DFT results

[r2SCAN+U] SrLaNiO4 (space group Cmcm, #63): entropy of lattice vibrations at 50 K = 9.8 J/(mol K), entropy of lattice vibrations at 100 K = 42.0 J/(mol K), entropy of lattice vibrations at 200 K = 111.3 J/(mol K), entropy of lattice vibrations at 298 K = 165.9 J/(mol K), entropy of lattice vibrations at 600 K = 277.9 J/(mol K), entropy of lattice vibrations at 1000 K = 364.7 J/(mol K)
[DFT-r2SCAN] B-type holmium(III) oxide (Ho2O3): entropy of lattice vibrations at 50 K = 10.5 J/(mol K), entropy of lattice vibrations at 100 K = 33.5 J/(mol K), entropy of lattice vibrations at 200 K = 78.5 J/(mol K), entropy of lattice vibrations at 298 K = 115.5 J/(mol K), entropy of lattice vibrations at 600 K = 193.5 J/(mol K), entropy of lattice vibrations at 1000 K = 255.0 J/(mol K) [lab value: Ho2O3 (Ia-3): standard entropy = 37.8 cal/(mol K) (298.15 K, includes estimated low-temperature extrapolation, cryogenic heat capacity)]
[r2SCAN+U] BiMnVO5 (space group P-1, #2): entropy of lattice vibrations at 50 K = 16.8 J/(mol K), entropy of lattice vibrations at 100 K = 52.8 J/(mol K), entropy of lattice vibrations at 200 K = 122.4 J/(mol K), entropy of lattice vibrations at 298 K = 179.2 J/(mol K), entropy of lattice vibrations at 600 K = 299.2 J/(mol K), entropy of lattice vibrations at 1000 K = 396.0 J/(mol K)
[r2SCAN+U] magnesium ferrite (MgFe2O4) (space group Cmcm, #63): entropy of lattice vibrations at 50 K = 4.9 J/(mol K), entropy of lattice vibrations at 100 K = 23.1 J/(mol K), entropy of lattice vibrations at 200 K = 74.9 J/(mol K), entropy of lattice vibrations at 298 K = 123.2 J/(mol K), entropy of lattice vibrations at 600 K = 228.9 J/(mol K), entropy of lattice vibrations at 1000 K = 314.3 J/(mol K) [lab value: MgFe2O4 (α, cubic, Fd-3m): standard entropy = 124 J/(mol K)]
[DFT-r2SCAN] Cu2Sc2Ge4O13 (space group P21/m, #11): entropy of lattice vibrations at 50 K = 27 J/(mol K), entropy of lattice vibrations at 100 K = 99 J/(mol K), entropy of lattice vibrations at 200 K = 256 J/(mol K), entropy of lattice vibrations at 298 K = 393 J/(mol K), entropy of lattice vibrations at 600 K = 697 J/(mol K), entropy of lattice vibrations at 1000 K = 947 J/(mol K)
[DFT-r2SCAN] TaPtAl (space group F-43m, #216): entropy of lattice vibrations at 50 K = 6.9 J/(mol K), entropy of lattice vibrations at 100 K = 27.0 J/(mol K), entropy of lattice vibrations at 200 K = 63.6 J/(mol K), entropy of lattice vibrations at 298 K = 90.0 J/(mol K), entropy of lattice vibrations at 600 K = 139.8 J/(mol K), entropy of lattice vibrations at 1000 K = 177.6 J/(mol K)
[r2SCAN+rVV10] BaYCuTe2Se (space group Cmcm, #63): entropy of lattice vibrations at 50 K = 40.8 J/(mol K), entropy of lattice vibrations at 100 K = 109.2 J/(mol K), entropy of lattice vibrations at 200 K = 201.0 J/(mol K), entropy of lattice vibrations at 298 K = 258.0 J/(mol K), entropy of lattice vibrations at 600 K = 361.2 J/(mol K), entropy of lattice vibrations at 1000 K = 437.4 J/(mol K)
[r2SCAN+U] Y4MgV3O12 (space group P-1, #2): entropy of lattice vibrations at 50 K = 16 J/(mol K), entropy of lattice vibrations at 100 K = 72 J/(mol K), entropy of lattice vibrations at 200 K = 222 J/(mol K), entropy of lattice vibrations at 298 K = 358 J/(mol K), entropy of lattice vibrations at 600 K = 660 J/(mol K), entropy of lattice vibrations at 1000 K = 904 J/(mol K)
[DFT-r2SCAN] LiIO3 (space group P63): entropy of lattice vibrations at 50 K = 9.5 J/(mol K), entropy of lattice vibrations at 100 K = 31.0 J/(mol K), entropy of lattice vibrations at 200 K = 74.0 J/(mol K), entropy of lattice vibrations at 298 K = 109.0 J/(mol K), entropy of lattice vibrations at 600 K = 183.5 J/(mol K), entropy of lattice vibrations at 1000 K = 244.0 J/(mol K)
[r2SCAN+U] MnTi(SO4)3 (space group R3c): entropy of lattice vibrations at 50 K = 24 J/(mol K), entropy of lattice vibrations at 100 K = 82 J/(mol K), entropy of lattice vibrations at 200 K = 197 J/(mol K), entropy of lattice vibrations at 298 K = 292 J/(mol K), entropy of lattice vibrations at 600 K = 517 J/(mol K), entropy of lattice vibrations at 1000 K = 711 J/(mol K)
[DFT-r2SCAN] CuAl2CrTi2S8 (space group Cm, #8): entropy of lattice vibrations at 50 K = 17 J/(mol K), entropy of lattice vibrations at 100 K = 80 J/(mol K), entropy of lattice vibrations at 200 K = 223 J/(mol K), entropy of lattice vibrations at 298 K = 336 J/(mol K), entropy of lattice vibrations at 600 K = 563 J/(mol K), entropy of lattice vibrations at 1000 K = 738 J/(mol K)
[DFT-r2SCAN] aluminum nitride (AlN) (space group Fm-3m, #225): entropy of lattice vibrations at 50 K = 0.2 J/(mol K), entropy of lattice vibrations at 100 K = 1.4 J/(mol K), entropy of lattice vibrations at 200 K = 9.6 J/(mol K), entropy of lattice vibrations at 298 K = 20.0 J/(mol K), entropy of lattice vibrations at 600 K = 47.0 J/(mol K), entropy of lattice vibrations at 1000 K = 70.6 J/(mol K) [lab value: AlN (P63mc): standard entropy = 20.17 J/(mol K) (298.15 K)]
[DFT-r2SCAN] In2SiO5 (space group Pnnm, #58): entropy of lattice vibrations at 50 K = 10.4 J/(mol K), entropy of lattice vibrations at 100 K = 38.4 J/(mol K), entropy of lattice vibrations at 200 K = 96.8 J/(mol K), entropy of lattice vibrations at 298 K = 147.2 J/(mol K), entropy of lattice vibrations at 600 K = 261.6 J/(mol K), entropy of lattice vibrations at 1000 K = 356.8 J/(mol K)
[DFT-r2SCAN] Fe3Co (space group Cmmm, #65): entropy of lattice vibrations at 50 K = 2.8 J/(mol K), entropy of lattice vibrations at 100 K = 20.0 J/(mol K), entropy of lattice vibrations at 200 K = 63.2 J/(mol K), entropy of lattice vibrations at 298 K = 97.2 J/(mol K), entropy of lattice vibrations at 600 K = 162.8 J/(mol K), entropy of lattice vibrations at 1000 K = 212.8 J/(mol K)
[DFT-r2SCAN] Ta5GeB2 (space group I4/mcm): entropy of lattice vibrations at 50 K = 12.8 J/(mol K), entropy of lattice vibrations at 100 K = 56.8 J/(mol K), entropy of lattice vibrations at 200 K = 142.4 J/(mol K), entropy of lattice vibrations at 298 K = 206.4 J/(mol K), entropy of lattice vibrations at 600 K = 334.4 J/(mol K), entropy of lattice vibrations at 1000 K = 433.6 J/(mol K)
[DFT-r2SCAN] AgHfSi2O7 (space group C2, #5): entropy of lattice vibrations at 50 K = 21 J/(mol K), entropy of lattice vibrations at 100 K = 59 J/(mol K), entropy of lattice vibrations at 200 K = 139 J/(mol K), entropy of lattice vibrations at 298 K = 206 J/(mol K), entropy of lattice vibrations at 600 K = 359 J/(mol K), entropy of lattice vibrations at 1000 K = 488 J/(mol K)
[DFT-r2SCAN] wurtz-stannite Cu2MnSiSe4: entropy of lattice vibrations at 50 K = 39.2 J/(mol K), entropy of lattice vibrations at 100 K = 106.4 J/(mol K), entropy of lattice vibrations at 200 K = 211.2 J/(mol K), entropy of lattice vibrations at 298 K = 282.4 J/(mol K), entropy of lattice vibrations at 600 K = 416.8 J/(mol K), entropy of lattice vibrations at 1000 K = 517.6 J/(mol K)
[DFT-r2SCAN] LiSr3RuO6 (space group R-3c, #167): entropy of lattice vibrations at 50 K = 14 J/(mol K), entropy of lattice vibrations at 100 K = 63 J/(mol K), entropy of lattice vibrations at 200 K = 166 J/(mol K), entropy of lattice vibrations at 298 K = 250 J/(mol K), entropy of lattice vibrations at 600 K = 421 J/(mol K), entropy of lattice vibrations at 1000 K = 557 J/(mol K)
[DFT-r2SCAN] baddeleyite titanium dioxide (TiO2): entropy of lattice vibrations at 50 K = 0.9 J/(mol K), entropy of lattice vibrations at 100 K = 6.3 J/(mol K), entropy of lattice vibrations at 200 K = 24.6 J/(mol K), entropy of lattice vibrations at 298 K = 43.2 J/(mol K), entropy of lattice vibrations at 600 K = 86.4 J/(mol K), entropy of lattice vibrations at 1000 K = 122.4 J/(mol K) [lab value: TiO2 (rutile, P42/mnm): standard entropy = 50.33 J/(mol K) (298 K)]
[DFT-r2SCAN] Cu2CdSiTe2S2 (space group Fmm2, #42): entropy of lattice vibrations at 50 K = 46.4 J/(mol K), entropy of lattice vibrations at 100 K = 114.4 J/(mol K), entropy of lattice vibrations at 200 K = 218.4 J/(mol K), entropy of lattice vibrations at 298 K = 289.6 J/(mol K), entropy of lattice vibrations at 600 K = 423.2 J/(mol K), entropy of lattice vibrations at 1000 K = 524.0 J/(mol K)
[DFT-r2SCAN] Mg5ZnN4 (space group Pmmn, #59): entropy of lattice vibrations at 50 K = 6 J/(mol K), entropy of lattice vibrations at 100 K = 31 J/(mol K), entropy of lattice vibrations at 200 K = 102 J/(mol K), entropy of lattice vibrations at 298 K = 169 J/(mol K), entropy of lattice vibrations at 600 K = 319 J/(mol K), entropy of lattice vibrations at 1000 K = 441 J/(mol K)
[DFT-r2SCAN] Na2LiGaAs2 (space group Cmce, #64): entropy of lattice vibrations at 50 K = 18.6 J/(mol K), entropy of lattice vibrations at 100 K = 65.4 J/(mol K), entropy of lattice vibrations at 200 K = 143.4 J/(mol K), entropy of lattice vibrations at 298 K = 196.8 J/(mol K), entropy of lattice vibrations at 600 K = 297.6 J/(mol K), entropy of lattice vibrations at 1000 K = 373.2 J/(mol K)
[r2SCAN+rVV10] Mg2SeBr2 (space group R-3m, #166): entropy of lattice vibrations at 50 K = 19.5 J/(mol K), entropy of lattice vibrations at 100 K = 62.0 J/(mol K), entropy of lattice vibrations at 200 K = 130.0 J/(mol K), entropy of lattice vibrations at 298 K = 176.0 J/(mol K), entropy of lattice vibrations at 600 K = 260.5 J/(mol K), entropy of lattice vibrations at 1000 K = 323.5 J/(mol K)
[r2SCAN+rVV10] Sr2CuO2Br2 (space group I4/mmm, #139): entropy of lattice vibrations at 50 K = 22.4 J/(mol K), entropy of lattice vibrations at 100 K = 74.2 J/(mol K), entropy of lattice vibrations at 200 K = 160.3 J/(mol K), entropy of lattice vibrations at 298 K = 220.5 J/(mol K), entropy of lattice vibrations at 600 K = 336.7 J/(mol K), entropy of lattice vibrations at 1000 K = 424.2 J/(mol K)
[r2SCAN+U] nickel(II) arsenate (Ni3(AsO4)2) (space group P-1, #2): entropy of lattice vibrations at 50 K = 12 J/(mol K), entropy of lattice vibrations at 100 K = 53 J/(mol K), entropy of lattice vibrations at 200 K = 151 J/(mol K), entropy of lattice vibrations at 298 K = 235 J/(mol K), entropy of lattice vibrations at 600 K = 424 J/(mol K), entropy of lattice vibrations at 1000 K = 580 J/(mol K)
[DFT-r2SCAN] Na4Ag2AsP (space group Amm2, #38): entropy of lattice vibrations at 50 K = 40.8 J/(mol K), entropy of lattice vibrations at 100 K = 117.6 J/(mol K), entropy of lattice vibrations at 200 K = 232.0 J/(mol K), entropy of lattice vibrations at 298 K = 306.4 J/(mol K), entropy of lattice vibrations at 600 K = 443.2 J/(mol K), entropy of lattice vibrations at 1000 K = 544.0 J/(mol K)
[DFT-r2SCAN] InZr3F15 (space group R-3c, #167): entropy of lattice vibrations at 50 K = 27 J/(mol K), entropy of lattice vibrations at 100 K = 103 J/(mol K), entropy of lattice vibrations at 200 K = 276 J/(mol K), entropy of lattice vibrations at 298 K = 420 J/(mol K), entropy of lattice vibrations at 600 K = 718 J/(mol K), entropy of lattice vibrations at 1000 K = 954 J/(mol K)
[r2SCAN+U] chromium(III) tetraphosphate (Cr2P4O13) (space group P21/c, #14): entropy of lattice vibrations at 50 K = 11 J/(mol K), entropy of lattice vibrations at 100 K = 53 J/(mol K), entropy of lattice vibrations at 200 K = 162 J/(mol K), entropy of lattice vibrations at 298 K = 264 J/(mol K), entropy of lattice vibrations at 600 K = 507 J/(mol K), entropy of lattice vibrations at 1000 K = 724 J/(mol K)
[r2SCAN+U] nickel cobalt cyclotetraphosphate (NiCoP4O12) (space group C2/c, #15): entropy of lattice vibrations at 50 K = 16 J/(mol K), entropy of lattice vibrations at 100 K = 67 J/(mol K), entropy of lattice vibrations at 200 K = 178 J/(mol K), entropy of lattice vibrations at 298 K = 279 J/(mol K), entropy of lattice vibrations at 600 K = 513 J/(mol K), entropy of lattice vibrations at 1000 K = 720 J/(mol K)
[r2SCAN+U] BiCoO(AsO4) (space group P-1, #2): entropy of lattice vibrations at 50 K = 16.8 J/(mol K), entropy of lattice vibrations at 100 K = 51.2 J/(mol K), entropy of lattice vibrations at 200 K = 119.2 J/(mol K), entropy of lattice vibrations at 298 K = 175.2 J/(mol K), entropy of lattice vibrations at 600 K = 294.4 J/(mol K), entropy of lattice vibrations at 1000 K = 391.2 J/(mol K)
[DFT-r2SCAN] half-Heusler TiPdSn (space group F-43m, #216): entropy of lattice vibrations at 50 K = 8.4 J/(mol K), entropy of lattice vibrations at 100 K = 30.9 J/(mol K), entropy of lattice vibrations at 200 K = 70.5 J/(mol K), entropy of lattice vibrations at 298 K = 97.5 J/(mol K), entropy of lattice vibrations at 600 K = 148.2 J/(mol K), entropy of lattice vibrations at 1000 K = 186.0 J/(mol K)
[DFT-r2SCAN] Sc2GeS4 (space group Pnma, #62): entropy of lattice vibrations at 50 K = 20.3 J/(mol K), entropy of lattice vibrations at 100 K = 63.7 J/(mol K), entropy of lattice vibrations at 200 K = 147.0 J/(mol K), entropy of lattice vibrations at 298 K = 207.2 J/(mol K), entropy of lattice vibrations at 600 K = 323.4 J/(mol K), entropy of lattice vibrations at 1000 K = 410.9 J/(mol K)